First-principles data

When V$_{2}$W$_{3}$CN$_{4}$ (P3m1, trigonal) is calculated with PBEsol+DMFT, the electronic heat capacity coefficient γ is 10.88 mJ/(mol K²).
When La2AgAuGe2 (P3m1) is calculated with DFT-r2SCAN, the energy above hull is 2 meV/atom, the cohesive energy is 4.50 eV/atom, the states at Fermi level is 0.12 per eV per atom, the unenhanced Sommerfeld coefficient is 1.62 mJ/(mol K²), the density is 8.40 g/cm³ and the formation energy with spin-orbit coupling is -0.856 eV/atom.
We ran PBEsol+DMFT on Mo$_{2}$Au (I4/mmm, tetragonal) and found that its electronic heat capacity coefficient γ is 5.835 mJ/(mol K²).
We ran PBEsol+DMFT on MgNiGaO4 (Imma) and found that its electronic heat capacity coefficient γ is 27.300 mJ/(mol K²).
We ran DFT-r2SCAN on ScRhPtIn (I-4m2) and found that its energy above hull is 2 meV/atom, its cohesive energy is 5.36 eV/atom, its states at Fermi level is 0.26 per eV per atom, its unenhanced Sommerfeld coefficient is 2.48 mJ/(mol K²), its density is 11.3 g/cm³ and its formation energy with spin-orbit coupling is -0.958 eV/atom.
When Ba4RhIn (C2/c) is calculated with DFT-r2SCAN, the energy above hull is 25 meV/atom, the cohesive energy is 2.98 eV/atom, the states at Fermi level is 0.50 per eV per atom, the unenhanced Sommerfeld coefficient is 7.08 mJ/(mol K²) and the density is 5.30 g/cm³.
We ran DFT-r2SCAN on Ca$_{6}$GeO$_{8}$ (Fm$\bar{3}$m, cubic) and found that its vibrational entropy (50 K) is 8 J/(mol K), its vibrational entropy (100 K) is 50 J/(mol K), its vibrational entropy (200 K) is 171 J/(mol K), its vibrational entropy (298 K) is 282 J/(mol K), its vibrational entropy (600 K) is 514 J/(mol K) and its vibrational entropy (1000 K) is 699 J/(mol K).
When Fe$_{2}$Co$_{3}$ (I4/mmm, tetragonal) is calculated with DFT-r2SCAN, the energy above hull is 0.0 meV/atom, the cohesive energy is 4.88 eV/atom, the states at Fermi level is 0.42 per eV per atom, the unenhanced Sommerfeld coefficient is 5.00 mJ/(mol K²) and the density is 8.48 g/cm³.
When CsRb$_{2}$CdF$_{6}$ (P$\bar{1}$, triclinic) is calculated with DFT-r2SCAN, the energy above hull is 50 meV/atom, the cohesive energy is 3.35 eV/atom, the states at Fermi level is 0.67 per eV per atom, the unenhanced Sommerfeld coefficient is 15.7 mJ/(mol K²) and the density is 4.12 g/cm³.
When Y3Ga3Al2 (Cmcm) is calculated with DFT-r2SCAN, the energy above hull is 24 meV/atom, the cohesive energy is 4.18 eV/atom, the states at Fermi level is 0.50 per eV per atom, the unenhanced Sommerfeld coefficient is 9.44 mJ/(mol K²) and the density is 5.17 g/cm³.
We ran DFT-r2SCAN on ZrFeSn (P$\bar{6}$2m, hexagonal) and found that its energy above hull is 142 meV/atom, its cohesive energy is 4.79 eV/atom, its states at Fermi level is 0.44 per eV per atom, its unenhanced Sommerfeld coefficient is 3.15 mJ/(mol K²), its density is 8.08 g/cm³ and its formation energy with spin-orbit coupling is -0.256 eV/atom.
We ran DFT-r2SCAN on MnNi$_{6}$Al (P4/mmm, tetragonal) and found that its energy above hull is 11 meV/atom, its cohesive energy is 4.65 eV/atom, its states at Fermi level is 0.53 per eV per atom, its unenhanced Sommerfeld coefficient is 10.00 mJ/(mol K²) and its density is 8.14 g/cm³.
When fluorite-type CoF$_{2}$ is calculated with harmonic phonons (r2SCAN+U, with PBEsol+U's Born charges), the most imaginary phonon (negative, or 0 if there is none) by r2SCAN+U is 0 cm⁻¹, the top of the phonon spectrum by r2SCAN+U is 475 cm⁻¹, the mean phonon frequency by r2SCAN+U is 271 cm⁻¹, the ratio of the lowest phonon gap's upper edge to its lower (1 if there is no gap) by r2SCAN+U is 1, the zero-point energy by r2SCAN+U is 50.5 meV per atom and the vibrational entropy at 298 K by r2SCAN+U is 68.4 J/(mol K). In experiments on CoF2 (P42/mnm), the standard entropy is 82.4 J/(mol K) (298 K).
When NiCu2Au (P4/mmm) is calculated with DFT-r2SCAN, the energy above hull is 78 meV/atom, the cohesive energy is 3.92 eV/atom, the states at Fermi level is 0.36 per eV per atom, the unenhanced Sommerfeld coefficient is 3.36 mJ/(mol K²), the density is 12.52 g/cm³ and the formation energy with spin-orbit coupling is 0.035 eV/atom.
When CuZn$_{8}$ (I4/mmm, tetragonal) is calculated with DFT-r2SCAN, the energy above hull is 52 meV/atom, the cohesive energy is 1.73 eV/atom, the states at Fermi level is 0.29 per eV per atom, the unenhanced Sommerfeld coefficient is 6.21 mJ/(mol K²) and the density is 7.86 g/cm³.
When Ca$_{3}$Ru$_{2}$Ga$_{9}$ (Immm, orthorhombic) is calculated with DFT-r2SCAN, the energy above hull is 72 meV/atom, the cohesive energy is 3.64 eV/atom, the states at Fermi level is 0.52 per eV per atom, the unenhanced Sommerfeld coefficient is 16.9 mJ/(mol K²) and the density is 6.23 g/cm³.
We ran DFT-r2SCAN on MgCoRuP2 (I-4m2) and found that its energy above hull is 57 meV/atom, its cohesive energy is 4.51 eV/atom, its states at Fermi level is 0.30 per eV per atom, its unenhanced Sommerfeld coefficient is 3.50 mJ/(mol K²) and its density is 5.96 g/cm³.
When ZrCoRuGa (F$\bar{4}$3m, cubic) is calculated with DFT-r2SCAN, the energy above hull is 34 meV/atom, the cohesive energy is 5.39 eV/atom, the states at Fermi level is 0.06 per eV per atom, the unenhanced Sommerfeld coefficient is 0.56 mJ/(mol K²) and the density is 9.15 g/cm³.
We ran DFT-r2SCAN on TiV$_{4}$Mo$_{3}$ (P4/mmm, tetragonal) and found that its energy above hull is 36 meV/atom, its cohesive energy is 5.11 eV/atom, its states at Fermi level is 0.96 per eV per atom, its unenhanced Sommerfeld coefficient is 18.00 mJ/(mol K²) and its density is 7.71 g/cm³.
When SrFeNiP$_{2}$ (I$\bar{4}$m2, tetragonal) is calculated with DFT-r2SCAN, the energy above hull is 0.0 meV/atom, the cohesive energy is 4.43 eV/atom, the states at Fermi level is 0.39 per eV per atom, the unenhanced Sommerfeld coefficient is 4.55 mJ/(mol K²) and the density is 5.11 g/cm³.
We ran DFT-r2SCAN on BaNb$_{4}$O$_{6}$ (P4/mmm, tetragonal) and found that its vibrational entropy (50 K) is 12 J/(mol K), its vibrational entropy (100 K) is 53 J/(mol K), its vibrational entropy (200 K) is 146 J/(mol K), its vibrational entropy (298 K) is 227 J/(mol K), its vibrational entropy (600 K) is 397 J/(mol K) and its vibrational entropy (1000 K) is 531 J/(mol K).
When non-crystalline Si$_{0.93}$Mg$_{0.07}$O$_{0.246}$N$_{1.122}$ is calculated with r2SCAN+rVV10 (remark: a learned potential made the glass), the vibrational entropy at 300 K is 1.29 k_B per atom and the zero-point energy is 109 meV/atom.
We ran DFT-r2SCAN on La$_{3}$Ga$_{8}$Al$_{3}$ (Immm, orthorhombic) and found that its energy above hull is 44 meV/atom, its cohesive energy is 3.78 eV/atom, its states at Fermi level is 0.27 per eV per atom, its unenhanced Sommerfeld coefficient is 9.1 mJ/(mol K²) and its density is 6.16 g/cm³.
We ran PBEsol+DMFT on Pt$_{5}$Co$_{2}$Sn (I4/mmm, tetragonal) and found that its electronic heat capacity coefficient γ is 171.44 mJ/(mol K²).
When Ba$_{3}$CaAg$_{2}$ (C2/m, monoclinic) is calculated with DFT-r2SCAN, the energy above hull is 16 meV/atom, the cohesive energy is 2.50 eV/atom, the states at Fermi level is 0.83 per eV per atom, the unenhanced Sommerfeld coefficient is 11.76 mJ/(mol K²) and the density is 4.23 g/cm³.
When Eu3Au2 (R-3) is calculated with DFT-r2SCAN, the energy above hull is 0.0 meV/atom, the cohesive energy is 3.42 eV/atom, the states at Fermi level is 0.73 per eV per atom, the unenhanced Sommerfeld coefficient is 8.65 mJ/(mol K²), the density is 9.50 g/cm³ and the formation energy with spin-orbit coupling is -0.762 eV/atom.
We ran DFT-r2SCAN on Ca$_{2}$Pd$_{3}$AgSn$_{4}$ (P$\bar{4}$m2, tetragonal) and found that its energy above hull is 44 meV/atom, its cohesive energy is 3.83 eV/atom, its states at Fermi level is 0.42 per eV per atom, its unenhanced Sommerfeld coefficient is 9.9 mJ/(mol K²), its density is 7.18 g/cm³ and its formation energy with spin-orbit coupling is -0.587 eV/atom.
When Zr$_{5}$Al$_{3}$ (I4/mcm, tetragonal) is calculated with DFT-r2SCAN, the energy above hull is 23 meV/atom, the cohesive energy is 5.33 eV/atom, the states at Fermi level is 0.64 per eV per atom, the unenhanced Sommerfeld coefficient is 12.00 mJ/(mol K²) and the density is 5.38 g/cm³. Experimentally, Zr5Al3 (phase not stated) has a density of 5.392 g/cm³ (X-ray density).
We ran PET-OMAD-S (machine-learned potential) on Ba$_{2}$CaSiO (C2/m, monoclinic) and found that its mean linear thermal expansion coefficient at 300 K is 26.35 10⁻⁶/K, its mean Grüneisen parameter at 300 K is 2.329, its heat capacity at constant pressure at 300 K is 124.40 J/(mol K) and its entropy at 298.15 K is 186.25 J/(mol K).
We ran DFT-r2SCAN on RhAu$_{4}$Zn$_{5}$ (P4/mmm, tetragonal) and found that its energy above hull is 21 meV/atom, its cohesive energy is 2.93 eV/atom, its states at Fermi level is 0.25 per eV per atom, its unenhanced Sommerfeld coefficient is 5.9 mJ/(mol K²), its density is 13.36 g/cm³ and its formation energy with spin-orbit coupling is -0.286 eV/atom.
We ran r2SCAN+U on PbNiF$_{6}$ (R$\bar{3}$, rhombohedral) and found that its isochoric heat capacity (50 K) is 37.6 J/(mol K), its isochoric heat capacity (100 K) is 88.0 J/(mol K), its isochoric heat capacity (200 K) is 145.6 J/(mol K), its isochoric heat capacity (298 K) is 170.4 J/(mol K), its isochoric heat capacity (600 K) is 191.2 J/(mol K) and its isochoric heat capacity (1000 K) is 196.8 J/(mol K).
We ran r2SCAN+rVV10 on K2PdAs2 (Cmcm) and found that its isochoric heat capacity (50 K) is 56.0 J/(mol K), its isochoric heat capacity (100 K) is 94.5 J/(mol K), its isochoric heat capacity (200 K) is 115.0 J/(mol K), its isochoric heat capacity (298 K) is 120.0 J/(mol K), its isochoric heat capacity (600 K) is 123.5 J/(mol K) and its isochoric heat capacity (1000 K) is 124.5 J/(mol K).